Li<sub>2</sub>MoCl<sub>6</sub> in R-3, rhombohedral / r²SCAN+U+rVV10 / Curie temperature 5.2 K / mean field temperature 7.5 K / Curie Weiss temperature 7.5 K / magnon bandwidth 4.4 meV / spin wave stiffness 9.6 meV Å² / exchange stiffness 0.04 pJ/m